First-principles data

According to r2SCAN, Ga2TeY2 (R-3m) has a resistivity ρ_a at room temperature of 26 micro-ohm cm and a resistivity parallel to c at room temperature of 32 micro-ohm cm.